First-principles data

We ran DFT (r2SCAN) on Mg$_4$TiPd$_5$ [P4/mmm, no. 123] and found that its NN Mg–Pd separation is 2.73 Å and its NN Ti–Pd separation is 2.73 Å.
When Rb$_2$PuI$_2$Cl$_4$ [C2/m, no. 12] is calculated with r2SCAN+rVV10, the NN Pu–Cl separation is 2.59 Å, the NN Pu–I separation is 2.99 Å and the NN Rb–Cl separation is 3.38 Å.
When InPSe₂S₂ [#1] is calculated with r2SCAN+rVV10, the NN P–S separation is 2.05 Å, the NN P–Se separation is 2.21 Å and the NN In–S separation is 2.51 Å.
When ordered Sn$_{0.5}$Ge$_{0.5}$Cl$_2$ [C2/m, no. 12] is calculated with r2SCAN+rVV10, the NN Ge–Cl separation is 2.68 Å and the NN Sn–Cl separation is 2.85 Å.